Calculations on Hf6C5 (C2/m) with DFT-r2SCAN yield a permittivity at 633 nm (ε1) of 7.4 and a permittivity at 633 nm (ε2) of 14.